First-principles data

## AlAgCu2 (P2/m)
PET-OMat-S (machine-learned potential) results
unit cell volume (4 atoms): 56.57 Å³

## Cs3Ta2BiO9 (P-3m1)
r2SCAN results
cell volume: 217.8 Å³
number of formula units Z: 1

## CsRb2 (P-3m1)
r2SCAN results
cell volume (3 atoms): 308.7 Å³

## Zr2FeNi9 (P4/mmm)
r2SCAN results
unit cell volume: 146.1 Å³
number of atoms in the cell: 12